Calculated properties

Task: estimate the self-consistent phonons (a learned potential corrected by r2SCAN+rVV10, on DFT's structure as the potential relaxed it when warm) result for Pb2CdSn2Te5 (space group R-3m) (temperature: 600).
Answer: static ω$_{min}$ in the supercell (SCPH, r2SCAN-corrected ML potential, T = 600 K) 13 cm⁻¹, static frequency of the softest cell-doubling mode at 600 K (SCPH, r2SCAN-corrected potential) 13 cm⁻¹, static frequency of the lowest Γ-point optical phonon at 600 K from SCPH with an r2SCAN-corrected potential 31 cm⁻¹, lattice anharmonicity σ at 600 K calculated by SCPH with an r2SCAN+rVV10-corrected machine-learning force field 0.49, SCPH phonon free energy at 600 K using a machine-learned potential corrected to r2SCAN -274.9 meV per atom and vibrational entropy at 600 K by SCPH in a potential corrected to r2SCAN 692 J/(mol K)